DFT results

Within r2SCAN with HSE06 band edges, a Ho(Mg) center in orthorhombic magnesium orthosilicate (Mg2SiO4) in Cmc2_1, orthorhombic (Wyckoff position 4a (0, 0.11, 0)) is found to have a zero phonon line (hole capture at charge -1) of 5.62 eV, a relaxation energy (hole capture at charge -1) of 1.62 eV, a mean phonon energy (hole capture at charge -1) of 75 meV, a lower bound on the Huang Rhys factor (hole capture at charge -1) of 21.7, a classical barrier to nonradiative capture (hole capture at charge -1) of 2.47 eV and an emission peak if radiative (hole capture at charge -1) of 4.00 eV.